r²SCAN+D3(BJ)-ATM predicts that NaAlTe2 in Amm2, no. 38 has a cell volume V of 225.3 Å³, a number of formula units Z of 2 and a volume per atom of 28.17 Å³.

DFT-PBE predicts that Ta2O5 in Pmmn has a cell volume V of 194.4 Å³, a number of formula units Z of 2 and a volume per atom of 13.88 Å³.

PBE0 gives LaVI5O16 in P21/c, no. 14 a cell volume V of 1443 Å³ and a number of atoms in the cell of 92.

hybrid DFT (HSE06) gives Au2Sn in Fm-3m a cell volume V (12 atoms) of 267.8 Å³.

DFT (r2SCAN) predicts that wurtzite ZnSe in P63mc, no. 186 has a cell volume V of 91.03 Å³ and a number of formula units Z of 2.

DFT (LDA) predicts that rock-salt CsCl has a cell volume V of 306.9 Å³ and a number of formula units Z of 4.

MS-PBEl gives PbBi2HfO6 in R3 a cell volume V (hexagonal axes) of 485.6 Å³ and a number of formula units Z of 3.

SCAN gives HfNbPd in P4/nmm, no. 129 a cell volume V (6 atoms) of 107.2 Å³.

DFT (r2SCAN) gives ScRuMoO6 in P-421m, no. 113 a cell volume V of 403.6 Å³, a number of formula units Z of 4 and a volume per atom of 11.21 Å³.

PET-OMAD-S+D3(BJ) (machine-learned potential) predicts that CuAu-I-type GaAs0.5Sb0.5 has a cell volume V of 98.62 Å³ and a number of atoms in the cell of 4.

BLYP predicts that B2 AuLi has a cell volume V (2 atoms) of 33.07 Å³.

mBEEF gives CuAl5 in Pmmm a cell volume V of 90.22 Å³, a number of atoms in the cell of 6 and a volume per atom of 15.04 Å³.

DFT-PBE predicts that spinel Sc2ZnSe4 has a cell volume V (Z = 8) of 1356 Å³ and a volume per atom of 24.21 Å³.

hybrid DFT (HSE06) gives rhombohedral Zn2GeO4 a cell volume V (hexagonal axes) of 1691 Å³ and a number of atoms in the cell of 126.

hybrid DFT (HSE06) predicts that Al2O3 in Pnma, no. 62 has a cell volume V of 186.4 Å³, a number of atoms in the cell of 20 and a volume per atom of 9.320 Å³.

DFT (r2SCAN) predicts that LaNi2Ge2 in P4/nmm, no. 129 has a cell volume V of 170.7 Å³ and a number of atoms in the cell of 10.